Crystal & Symmetry & Functional & Result \\
\hline
Rh$_{16}$Pt$_7$Ge & Cm & DFT-r2SCAN & cell volume V 681.1 Å³; number of formula units Z 2 \\
Ta3Si5 & Pmmm & DFT-PBE & volume of the unit cell 124.1 Å³; number of formula units Z 1; volume per atom 15.51 Å³ \\
Pt$_6$In$_8$Si & R$\bar{3}$ & DFT-HSE06 & unit-cell volume (hexagonal axes) 874.4 Å³; number of atoms in the cell 45 \\
In$_4$As$_3$Sb & Cm & DFT-PBEsol & volume of the unit cell 476.6 Å³; number of formula units Z 2; volume per atom 29.79 Å³ \\
SrPdIrAl$_5$ & Imm2 & DFT-r2SCAN & unit cell volume 303.0 Å³; number of atoms in the cell 16 \\
AlB2-type LuB$_2$ & - & DFT-r2SCAN & unit cell volume 33.55 Å³; number of atoms in the cell 3 \\
K$_2$VO$_2$(AsO$_4$) & P1 & r2SCAN+rVV10 & unit-cell volume 154.3 Å³; number of formula units Z 1; volume per atom 15.43 Å³ \\
Ra$_2$SrCaBr$_8$ & C2/m & DFT-HSE06 & cell volume V 878.6 Å³; number of formula units Z 2 \\
Sc$_2$PtSi$_2$ & P4/mbm & DFT-r2SCAN & volume of the conventional unit cell (10 atoms) 167.3 Å³ \\
ZrCdAl2 & P4/mmm & HSEsol+SOC & unit cell volume 71.77 Å³; number of atoms in the cell 4 \\
wurtzite CdS & P63mc & DFT-PBEsol & volume of the conventional unit cell 98.60 Å³; number of formula units Z 2 \\
RhO2 & Pa-3 & DFT-r2SCAN & conventional cell volume 113.5 Å³; number of atoms in the cell 12 \\